We ran r2SCAN on MgSr5Ba3 [Imm2, no. 44] (+0.75% biaxial strain in the (010) plane) and found that its theoretical bandgap is 0.00 eV.
We ran HSE06 on C15H22O3 [P1] and found that its theoretical bandgap is 4.88 eV.
When Cu2Ag2F5 [Imma, no. 74] is calculated with r²SCAN+U, the theoretical bandgap is 0.53 eV.
We ran PBEsol on Mn3Nb2Ta [I4/mmm, no. 139] (I4/mmm order with 56% unlike pairs) and found that its theoretical bandgap is 0.00 eV.
When CrYSr3O6 [R-3c, no. 167] is calculated with HSE06, the theoretical bandgap is 4.67 eV.
We ran HSE06 on MnInCl3 [C2/m] and found that its theoretical bandgap is 3.42 eV.
When antifluorite potassium oxide is calculated with r²SCAN0, the theoretical bandgap is 4.12 eV.
We ran HSE06 on AlAuYLi [F-43m, no. 216] and found that its theoretical bandgap is 0.41 eV.